Simulation summary

Formula & Symmetry & Method & Calculated onset above band gap [eV] & Onset of direct absorption at 10 per μm [eV] & Direct absorption at 589 nm [per μm] & Efficiency of an ideal solar cell 0.5 μm thick by direct absorption [%] \\
\hline
Li$_3$YSc$_2$Te$_6$ & C2/m & r2SCAN shifted to the HSE06 gap + spin-orbit coupling & 0.79 & 2.16 & 8.3 & 12.2 \\